DFT results

| Crystal | Space group | System | Method | Result |
|---|---|---|---|---|
| lead zinc tin selenide (PbZnSn2Se4) | #12 | - | HSE06 hybrid DFT | theoretical bandgap energy 0.36 eV |
| Ag3TaS4 | P-43m | Cl on S's site | r2SCAN+rVV10 with HSE06 band edges | E(1+/1-) - E_VBM 1.52 eV; E_CBM - E(1+/1-) 1.26 eV |
| barium arsenide (Ba8As5) | #12 | - | r2SCAN+rVV10 | shortest Ba–As distance 3.13 Å |
| TlBe2VF8 | R-3 | - | r2SCAN+U | VBM offset between the two spin channels 0.91 eV; E_CBM(opposite spin) − E_CBM 1.28 eV |
| TiMnIrAl intermetallic | #119 | - | r2SCAN meta-GGA | electric field gradient Vzz at Ti 0.40 ×10²¹ V/m²; asymmetry parameter η of the Ti EFG tensor 0.96; magnitude of CQ(Ti) 2.39 MHz; highest-frequency Ti NQR line 0.462 MHz; asymmetry parameter η of the Mn EFG tensor 0.00 |
| barium strontium arsenide (BaSr2As2) | #164 | As_i, growth conditions giving the lowest defect formation energy | r2SCAN+rVV10 with HSE06 band edges | defect formation energy of the +3 charge state for EF at the valence band edge 1.14 eV; defect formation energy of the +2 charge state for EF at the valence band edge 1.13 eV; defect formation energy of the +1 charge state for EF at the valence band edge 1.42 eV; defect formation energy of the 0 charge state for EF at the valence band edge 2.33 eV; defect formation energy of the -1 charge state for EF at the valence band edge 3.29 eV; defect formation energy of the -2 charge state for EF at the valence band edge 4.78 eV |
| Rb4AgAuBi2 intermetallic | #12 | - | r2SCAN+rVV10 shifted to the HSE06 gap | refractive index extrapolated to infinite wavelength 2.80; electronic part of the relative permittivity (εel) 7.85; optical constant n at 589 nm 4.33; long-wavelength refractive-index anisotropy 0.666; birefringence at 589 nm 1.518; absorption threshold for vertical transitions at α = 1 μm⁻¹ 2.02 eV |
| Hf3TiS4Se4 | #164 | - | rev-vdW-DF2 | heat of formation -1.48 eV/atom |
| B2 RhAl | #221 | -1% equibiaxial strain in (110) | PET-MAD-S 1.6 (machine-learned potential) | mean atomic volume 13.1 Å³ per atom |
| Tl3Mn2Br3Cl4 | #71 | - | r2SCAN+U+rVV10 | magnetic moment 0.00 Bohr magnetons per atom |
| lanthanum tungsten oxide (La5W2O12) | #12 | - | r2SCAN+U | magnetic moment 0.05 Bohr magnetons per atom |
| titanium germanide (Ti6Ge5) | #72 | (010) facet, terminated by half a layer of Ge over Ti | r2SCAN meta-GGA | work function Φ 4.45 eV |